First-principles data

Calculations on Y6Rh5Au [Cmmm] with DFT-r2SCAN yield an unscreened intraband plasma energy of 4.67 eV, a minimum Drude plasma frequency over polarization directions of 4.32 eV, a lowest plasmon excitation energy of 11.28 eV, a Q_LSP (−ε′/ε″) at 633 nm of 0.56, a solar absorptance of an opaque sample of 39 % and a daylight transmittance of a 10 nm film of 46 %.